DFT results

compound & symmetry & functional & volume of the unit cell (Z = 24) [Å³] \\
\hline
monoclinic SiO2 & C2/m, monoclinic & r2SCAN & 1359 \\